{"compound": "Y8CuAg2", "space_group": "Cm", "method": "r2SCAN meta-GGA", "calculated E_gap [eV]": 0.00}
{"compound": "Eu2AsCl", "space_group": "R-3m", "method": "HSE06 hybrid DFT", "calculated E_gap [eV]": 0.66}
{"compound": "UPdSn", "space_group": "P63/mmc", "method": "r2SCAN meta-GGA", "remark": "metallic, and in good metals electrons carry most of the heat", "bulk modulus divided by modulus of rigidity": 2.06, "longitudinal sound velocity v_L [km s⁻¹]": 3.85, "v_t [km s⁻¹]": 2.09, "Debye sound velocity v_D [km s⁻¹]": 2.33, "Debye temperature [K]": 252, "minimum lattice thermal conductivity [W/(m·K)]": 0.59}
{"compound": "ZrAu2", "space_group": "I4/mmm", "method": "r2SCAN meta-GGA", "plasma energy [eV]": 2.64, "r.m.s. Fermi speed [×10⁵ m/s]": 3.75, "ρλ [×10⁻¹⁶ Ω m²]": 30.5, "minimum plasma energy ħω_p [eV]": 2.25, "largest intraband plasma frequency [eV]": 2.81, "product of resistivity and electron mean free path along the most favourable axis [×10⁻¹⁶ Ω m²]": 26.7}
{"compound": "LaTa3O9", "space_group": "Pnma", "system": "holes", "method": "HSE06+SOC", "maximum PF/τ at 300 K [×10¹⁰ W/(m K² s)]": 6.9, "maximum PF/τ at 600 K [×10¹⁰ W/(m K² s)]": 16, "maximum PF/τ at 900 K [×10¹⁰ W/(m K² s)]": 21}
{"compound": "Zr4GaN3", "space_group": "P6_3/mmc", "system": "neutral vacancy on the Zr sublattice (VZr) (3-fold site), periodic cell with 48 atoms", "method": "HISS", "density of states N(E) averaged over approximately E_F ± 0.4 eV [states/eV per atom]": 0.246}
{"compound": "W6InSn", "space_group": "Pm-3", "method": "SevenNet-l3i5 (machine-learned potential)", "formation energy [eV per atom]": 0.36}
{"compound": "PtPd2Zn6", "space_group": "C2/m", "method": "r2SCAN meta-GGA", "calculated E_gap [eV]": 0.00}
{"compound": "Ir(111) on BaWO4(001) (scheelite type)", "method": "r2SCAN+rVV10", "remark": "this method failed a lab check: a work of adhesion's change between two substrates", "work of separation W_sep [J m⁻²]": 0.750, "work of adhesion (limited to the metal's work of cohesion) [J m⁻²]": 0.752, "contact angle [degrees]": 138}
{"compound": "AgBi6O4(AsO4)4", "space_group": "P-1", "method": "r2SCAN meta-GGA", "C45 [GPa]": 7.4, "C46 [GPa]": 3.3, "C56 [GPa]": 8.9}
{"compound": "WRu3", "space_group": "Pm-3m", "method": "r2SCAN meta-GGA", "K_0 [GPa]": 334}
{"compound": "SrZr(PO4)2", "space_group": "P-3m1", "method": "r2SCAN meta-GGA", "4d-projected electron count per Zr site in the occupied bands": 1.7, "Zr 4d-band center vs. VBM (occupied states) [eV]": -4.40, "3p-projected electron count per P site in the occupied bands": 1.0, "P 3p-band center vs. VBM (occupied states) [eV]": -4.97, "2p-projected electron count per O site in the occupied bands": 5.0, "O 2p-band center vs. VBM (occupied states) [eV]": -2.71}
{"compound": "CuNbO3", "space_group": "C2/m", "system": "Cl on O's site, site 4i at 0.32 0 0.98", "method": "r2SCAN with HSE06 band edges", "remark": "further charges may be stable", "no. of unpaired electrons for defect charge +1": 0.00, "no. of unpaired electrons for defect charge 0": 1}
{"compound": "YbHgSn", "space_group": "P63mc", "system": "+2% biaxial strain in the (0001) plane", "method": "HSE06 hybrid DFT", "strain energy [meV atom⁻¹]": 8.054, "mean in-plane normal stress in the tension-positive convention [GPa]": 2.300}
{"compound": "BaZrO3", "space_group": "I4/mcm", "method": "r2SCAN meta-GGA", "K_0 [GPa]": 158}
{"compound": "CdI2-type SnSe2", "system": "native Sn interstitial (Sn_i)", "method": "DD-RSH-CAM", "remark": "further charges may be stable", "transition level (4+/2+) above E_v [eV]": 0.67, "transition level (4+/2+) below E_c [eV]": 0.77, "double donor level (2+/+) above E_v [eV]": 1.37, "double donor level (2+/+) below E_c [eV]": 0.08, "donor level (+/0) above E_v [eV]": 1.43, "donor level (+/0) below E_c [eV]": 0.02}
{"compound": "RbCu2BrCl2", "space_group": "P2_1/m", "method": "r2SCAN+rVV10", "electric field gradient (EFG) V_zz at rubidium nuclei [×10²¹ V/m²]": 2.28, "η_Q(Rb)": 0.29, "Rb quadrupolar coupling constant C_Q (absolute value) [MHz]": 7.35, "highest Rb NQR frequency [MHz]": 3.72, "electric field gradient (EFG) V_zz at copper nuclei [×10²¹ V/m²]": -3.03, "η_Q(Cu)": 0.85}
{"compound": "ordered BaMg0.5Zn0.5", "space_group": "P4/mmm", "method": "r2SCAN meta-GGA", "interband ε_2 at 0.5 eV": 61, "interband ε_2 at 0.75 eV": 33, "interband ε_2 at 1 eV": 23, "interband ε_2 at 1.25 eV": 14, "interband ε_2 at 1.5 eV": 8.6, "interband ε_2 at 2 eV": 14}
{"compound": "spinel CoCr2O4", "method": "HSE06 hybrid DFT", "largest magnitude of the magnetisation integrated over one Co-centred atomic sphere [μB]": 2.50, "largest magnitude of the magnetisation integrated over one Cr-centred atomic sphere [μB]": 2.47}
{"compound": "K3MnO3", "space_group": "P2_1/c", "method": "r2SCAN+U", "maximum integrated spin magnetization within an atomic sphere [μB]": 3.11, "min E(other magnetic orders) − min E(altermagnetic orders) [meV per magnetic atom]": -24}
{"compound": "P4/mbm Hf3Si2(100) on Fddd Sc2Se3(001)", "method": "r2SCAN+rVV10 with HSE06 band edges", "remark": "this method failed a lab check: a barrier's change between two metals on one substrate", "n-type Schottky barrier [eV]": 0.19, "p-type Schottky barrier [eV]": 1.06}
{"compound": "Rb2SnCl6", "space_group": "Fm-3m", "method": "r2SCAN+rVV10", "Rb-projected ⟨ω_ph⟩ [cm⁻¹]": 61, "Sn-projected ⟨ω_ph⟩ [cm⁻¹]": 161, "Cl-projected ⟨ω_ph⟩ [cm⁻¹]": 165}
{"compound": "Ba4LaTi5O15", "space_group": "C2/m", "method": "r2SCAN+U", "5p-projected electron count per Ba site in the occupied bands": 5.9, "occupied Ba 5p band centre relative to E_F [eV]": -12.91, "5d-projected electron count per La site in the occupied bands": 1.0, "occupied La 5d band centre relative to E_F [eV]": -5.35, "4f-projected electron count per La site in the occupied bands": 0.2, "occupied La 4f band centre relative to E_F [eV]": -4.29}
{"compound": "CsI2", "space_group": "C2/m", "method": "HSE06 hybrid DFT", "calculated minimum direct energy gap [eV]": 2.245}